| crystal | space group | theory | long-wavelength refractive index | optical permittivity ε_opt | refractive index n (λ = 589 nm) | long-wavelength Δn | optical birefringence at 589 nm | Abbe number |
|---|---|---|---|---|---|---|---|---|
| Cs2KV3F12 | P-1 | r2SCAN+U shifted to the HSE06 gap | 1.51 | 2.29 | 1.53 | 0.043 | 0.039 | 33 |